Simulation summary

crystal	space group	method	electric field gradient V_zz at Ca [×10²¹ V/m²]	(V_xx − V_yy)/V_zz at the Ca site	size of the Ca NMR quadrupolar coupling C_Q [MHz]	highest zero-field quadrupole resonance frequency of the Ca nuclei [MHz]
CaMo₆Se₄S₄	P1	r2SCAN	-3.40	0.29	3.35	0.712